DFT results

compound  space group  functional  result
SrCeGe$_{2}$O$_{7}$  C2  r2SCAN  hole mass along the b-axis 5.9 m_0; effective mass of holes in the [10$\bar{1}$] direction 6.2 m_0; effective hole mass 22° away from the [101] direction 7.6 m_0
C6H13N3O2S  P-1  r2SCAN+rVV10  effective hole mass 10° away from the [1$\bar{1}$$\bar{1}$] direction 2.7 m_0; effective hole mass 24° away from the [110] direction 3.7 m_0; effective hole mass 12° away from the [1$\bar{1}$1] direction 6.6 m_0
Rb$_{4}$H$_{2}$IBr  P2/m  r2SCAN+rVV10  hole mass along the b-axis 5.5 m_0; effective hole mass 7° away from the [10$\bar{1}$] direction 24 m_0
CsRb2H3  P-3m1  r2SCAN+rVV10  valence-band hole effective mass within the ab plane 1.1 m_0; m$_{h}$* along c 0.77 m_0
Na$_{5}$CuO$_{2}$Te  P4/mmm  r2SCAN  valence-band hole effective mass within the ab plane 3.9 m_0; m$_{h}$* along c 1.7 m_0
Rb2Y2SnS6  C2/m  r2SCAN+rVV10  hole mass along the b-axis 0.64 m_0; hole effective mass along a 1.5 m_0; hole effective mass perpendicular to the ab plane 29 m_0
Ca$_{4}$Sb$_{2}$Te  I$\bar{4}$2d  r2SCAN+rVV10  valence-band hole effective mass within the ab plane 0.41 m_0; m$_{h}$* along c 0.60 m_0
GdYO$_{3}$  Pnma  r2SCAN  hole effective mass along a 1.8 m_0; m$_{h}$* along c 2.1 m_0; hole mass along the b-axis 2.8 m_0